DFT results

Ni$_4$PdPt$_2$ (space group R3m); EAM (force field); unit cell volume (hexagonal axes) 269.0 Å³; number of formula units Z 3
PdFeB$_2$ (space group I$\bar{4}$m2); PET-OMat-S (machine-learned potential); unit-cell volume (16 atoms) 148.5 Å³
Fe$_8$MgCa$_4$O$_{17}$ (space group P1); r²SCAN+U+rVV10; unit-cell volume (Z = 1) 348.0 Å³; volume per atom 11.60 Å³
IrRh3 (space group Pmmm); r²SCAN+SOC; unit cell volume 55.38 Å³; number of atoms in the cell 4
K3Na2SnBi3 (space group Ibca); r²SCAN+rVV10; cell volume V 2579 Å³; number of atoms in the cell 72
ZrTa8AlC6 (space group P-6m2); DFT-PBEsol; volume of the unit cell 208.5 Å³; number of atoms in the cell 16; volume per atom 13.03 Å³
TiHf$_2$ScN$_5$ (space group Cm); DFT-r2SCAN; unit cell volume (Z = 2) 229.3 Å³
Pt6ZnSb (space group Fm-3m); DFT-r2SCAN; conventional cell volume 500.6 Å³; number of atoms in the cell 32; volume per atom 15.64 Å³
GaCdAsO (space group R3m); DFT-r2SCAN; volume of the conventional unit cell (hexagonal axes) 234.1 Å³; number of atoms in the cell 12
NbTaS$_4$ (space group P2/m); rVV10; unit cell volume 122.4 Å³; number of formula units Z 1
Mn$_4$Ti$_5$ (space group P$\bar{3}$m1); DFT-r2SCAN; unit-cell volume (9 atoms) 133.0 Å³
HgPb$_5$S$_6$ (space group P$\bar{3}$m1); DFT-r2SCAN; unit cell volume (12 atoms) 307.4 Å³
BiNi$_2$As (space group Pbcm); DFT-r2SCAN; volume of the conventional unit cell (Z = 4) 266.6 Å³
KY2MnO5 (space group Immm); r²SCAN+rVV10; unit-cell volume 239.8 Å³; number of formula units Z 2; volume per atom 13.32 Å³
LiAuTiMg (space group F$\bar{4}$3m); rVV10; conventional cell volume 267.6 Å³; number of formula units Z 4; volume per atom 16.72 Å³
SnZr$_5$ (space group Cmmm); PET-OMat-S (machine-learned potential); cell volume 272.7 Å³; number of atoms in the cell 12
Bi$_2$CuLiO$_2$S$_2$ (space group P$\bar{4}$m2); DFT (LDA); cell volume 124.6 Å³; number of formula units Z 1; volume per atom 15.58 Å³
Ga3P2Sb (space group P3m1); vdW-DF; unit cell volume (Z = 1) 152.5 Å³
RbO$_2$ (space group I4/mmm); PBE+D3; volume of the unit cell 125.7 Å³; number of formula units Z 2
ThBaTe$_4$ (space group C2/m); r²SCAN+rVV10; volume of the unit cell 847.9 Å³; number of formula units Z 4; volume per atom 35.33 Å³
TiPbS$_3$ (space group P4mm); DFT-PBEsol; volume of the conventional unit cell 114.7 Å³; number of atoms in the cell 5
NbTa$_2$B$_3$S$_2$ (space group P3m1); r²SCAN+rVV10; unit cell volume (8 atoms) 108.6 Å³
Cr$_2$VScO$_6$ (space group R3); DFT-r2SCAN (remark: not the ground state); unit cell volume (hexagonal axes, Z = 3) 309.7 Å³; volume per atom 10.32 Å³
Zn$_2$Cd$_4$SSe$_5$ (space group P3m1); DFT-r2SCAN; cell volume (Z = 1) 314.2 Å³
InAlRu$_2$LaB (space group P4mm); PET-MAD-S 1.6 (machine-learned potential); cell volume 105.1 Å³; number of atoms in the cell 6; volume per atom 17.51 Å³
SnC$_2$Si$_2$ (space group Cm); MACE-MPA-0 (machine-learned potential); volume of the conventional unit cell (Z = 4) 289.6 Å³
RbAu (space group P63/mmc); DFT-r2SCAN; cell volume V 282.8 Å³; number of atoms in the cell 8; volume per atom 35.35 Å³
Mg2PI (space group R3m); PBEsol+D3(BJ); cell volume (hexagonal axes) 337.6 Å³; number of formula units Z 3; volume per atom 28.13 Å³
rhombohedral AlBiO$_3$ (space group R3c); DFT-HSE06; unit cell volume (hexagonal axes, 30 atoms) 333.7 Å³; volume per atom 11.12 Å³
Al$_3$CuTa$_4$ (space group P3m1); DFT-PBEsol; unit cell volume (8 atoms) 131.4 Å³
Zn$_3$ScMg (space group Cmcm); DFT-r2SCAN; unit cell volume (20 atoms) 347.2 Å³; volume per atom 17.36 Å³
CdGeTeO6 (space group P312); LAK; unit-cell volume (9 atoms) 110.5 Å³